* Sr2GaIrAsO3 (P4/nmm, No. 129): r2SCAN meta-GGA total spin moment 0.00 μB per formula unit